Simulation summary

formula, space group, method, result
W₅Se₆Te₄, "P3̄m1, #164", r2SCAN+rVV10, unit cell volume 341.5 Å³; number of formula units Z 1
YGa₃, "Pm3̄m, #221", DFT (PBEsol), cell volume 74.67 Å³; number of formula units Z 1
tin(IV) oxide, "Pbca, #61", rigid-ion Morse (force field), cell volume (Z = 8) 298.3 Å³
HfRhGe, "P6̄2m, #189", PET-OMat-S (machine-learned potential), cell volume 149.4 Å³; number of formula units Z 3; volume per atom 16.60 Å³
SiB6, Pm-3m, DFT-LDA, conventional cell volume (Z = 1) 68.26 Å³
Ni₂Au₂In, "P4/mbm, #127", r2SCAN meta-GGA, volume of the unit cell (10 atoms) 156.7 Å³
SrCuMn₂O₅, "Cmcm, #63", r2SCAN+U, unit-cell volume (Z = 4) 463.0 Å³
HfAg₃S₄, "P4̄3m, #215", HISS, unit cell volume 235.1 Å³; number of atoms in the cell 8
YMgS2, R-3m, r2SCAN+rVV10, unit cell volume (hexagonal axes) 231.2 Å³; number of atoms in the cell 12
Cu₂CdSnSe₂Te₂, "Fmm2, #42", PET-OMat-S (machine-learned potential), volume of the unit cell 899.8 Å³; number of formula units Z 4; volume per atom 28.12 Å³
CuMg₂GaSe₄, "I4̄2m, #121", r2SCAN meta-GGA, conventional cell volume 384.3 Å³; number of atoms in the cell 16
HfIrCu, "Cmcm, #63", r2SCAN+D3(BJ)-ATM, unit cell volume (Z = 4) 191.4 Å³
Sc2GaAl2As5, Imm2, DFT (PBEsol), unit cell volume 493.4 Å³; number of atoms in the cell 20
MnSiO3, Cc, r2SCAN meta-GGA, volume of the conventional unit cell 278.2 Å³; number of formula units Z 4; volume per atom 13.91 Å³
ZnY₂ScC, "P4/mmm, #123", DFT (PBEsol), unit-cell volume 104.2 Å³; number of atoms in the cell 5; volume per atom 20.83 Å³
Co₈Pt₃, "C2/m, #12", r2SCAN meta-GGA, volume of the unit cell 268.8 Å³; number of atoms in the cell 22
Na₂Mn₃Cl₈, "C2/m, #12", r2SCAN+U, unit cell volume 632.1 Å³; number of formula units Z 2
CaZn₂O₃, "P3m1, #156", r2SCAN meta-GGA, cell volume (6 atoms) 81.82 Å³
In₅GaP₂Sb₄, "Cm, #8", r2SCAN+D3(BJ), volume of the unit cell (24 atoms) 726.4 Å³
NaAg₃Sb₄Se₇S, "R3m, #160", DFT (PBEsol), unit-cell volume (hexagonal axes) 1103 Å³; number of formula units Z 3; volume per atom 22.97 Å³
Ru₄Si₃, "Pnma, #62", r2SCAN meta-GGA, cell volume 355.3 Å³; number of formula units Z 4
NaBeAs, "P6̄m2, #187", r2SCAN meta-GGA, cell volume V (3 atoms) 57.05 Å³
L21 Ni₂TiGa, -, DFT (PBE), volume of the unit cell 205.0 Å³; number of formula units Z 4
Ag₄CuCl₅, "R3m, #160", DFT (PBEsol), "unit cell volume (hexagonal axes, Z = 3) 704.6 Å³"
ZnMnVN₃, "C222₁, #20", r2SCAN meta-GGA, unit-cell volume (24 atoms) 276.0 Å³
InSbSe₃, "Cmc2₁, #36", MACE-MPA-0+D3(BJ) (machine-learned potential), unit cell volume (20 atoms) 526.3 Å³
lithium metatantalate, "C2/m, #12", r2SCAN+D3(BJ)-ATM, cell volume 472.9 Å³; number of formula units Z 8
ordered Hg₀.₅Zn₀.₅S, "R3m, #160", revTPSS, unit-cell volume (hexagonal axes) 271.5 Å³; number of atoms in the cell 12; volume per atom 22.63 Å³
In₁₅ReSe₁₆S₈, "P1, #1", r2SCAN+rVV10, unit cell volume 1308 Å³; number of formula units Z 1; volume per atom 32.71 Å³
CaCd₂, "I4/mmm, #139", DFT-LDA, cell volume (Z = 2) 139.9 Å³
CeFeGe2, Immm, r2SCAN meta-GGA, volume of the unit cell (Z = 8) 606.7 Å³
LaCo₅P₂, "Immm, #71", r2SCAN meta-GGA, conventional cell volume (16 atoms) 209.9 Å³; volume per atom 13.12 Å³